{"formula": "Ga₂NdNi (010)", "sg": "Cmmm, No. 65", "case": "outermost layer Ga, subsurface Nd", "xc": "r2SCAN", "outward shift δz of outer Ga atoms with respect to mid-slab [Å]": -0.07}
{"formula": "B₆Ni₂₀Sc₃", "sg": "Fm3̄m, No. 225", "case": "neutral nickel monovacancy (VNi), Ni-rich environment, lattice site 48h, frac. coords 0 0.17 0.17", "xc": "r2SCAN", "formation energy before geometry optimization [eV]": 1.64, "Δμ_tot [μ_B]": 0.0}